| crystal | space group | method | remark | result |
|---|---|---|---|---|
| cubic NiRu₃Si₈ (nickel ruthenium silicide) | No. 221 | PET-OMat-S (machine-learned potential) | - | volume of the unit cell 177.9 Å³; number of atoms in the cell 12 |
| rhombohedral CsKIn₂F₆ (cesium potassium indium fluoride) | No. 146 | SevenNet-l3i5 (machine-learned potential) | - | unit-cell volume (hexagonal axes) 621.7 Å³; number of atoms in the cell 30 |
| LiHg6Os7O24 | P-1 | r2SCAN+rVV10 | - | volume of the conventional unit cell 451.1 Å³; number of atoms in the cell 38; volume per atom 11.87 Å³ |
| half-Heusler HfPdSn | F-43m | LDA | - | volume of the unit cell (12 atoms) 241.7 Å³ |
| monoclinic Sc2 Se1 Te2 | No. 9 | r2SCAN | - | unit-cell volume (20 atoms) 567.7 Å³ |
| hexagonal WMo₃Se₈ (tungsten molybdenum selenide) | No. 187 | r2SCAN+rVV10 | - | unit cell volume 247.8 Å³; number of formula units Z 1 |
| trigonal ordered In₀.₅Ga₀.₅N | No. 156 | SevenNet-l3i5 (machine-learned potential) | - | conventional cell volume 55.52 Å³; number of atoms in the cell 4 |
| tetragonal Ti-Nb-Zn compound Ti₄Nb₄Zn | No. 139 | r2SCAN+rVV10 | - | conventional cell volume (Z = 2) 302.4 Å³; volume per atom 16.80 Å³ |
| La2FeSiO6 | P-1 | PBE | not the ground state | volume of the conventional unit cell (10 atoms) 116.5 Å³; volume per atom 11.65 Å³ |
| rhombohedral Cu6 Eu1 F42 Hf1 Sb6 | No. 148 | r2SCAN | - | unit cell volume (hexagonal axes) 2624 Å³; number of formula units Z 3 |
| cubic La-Au-Sn compound LaAu₄Sn | No. 216 | revTPSS | - | volume of the conventional unit cell 502.7 Å³; number of atoms in the cell 24 |
| BaSr4O5 | C2/m | r2SCAN+rVV10 | - | unit-cell volume 355.4 Å³; number of atoms in the cell 20 |
| orthorhombic LaBi₂AlO₆ (lanthanum bismuth aluminum oxide) | No. 31 | r2SCAN | - | cell volume V 309.9 Å³; number of formula units Z 2 |
| rhombohedral C1 Cl2 Lu2 | No. 166 | r2SCAN+rVV10 | - | cell volume V (hexagonal axes) 300.3 Å³; number of atoms in the cell 15 |
| orthorhombic Ti-Ru-Ir-Al compound TiRu₂IrAl₂ | No. 65 | BEEF-vdW | - | cell volume 168.4 Å³; number of atoms in the cell 12 |
| trigonal Cd1 S3 Se1 Zn3 | No. 156 | PBEsol | - | unit cell volume 170.7 Å³; number of atoms in the cell 8 |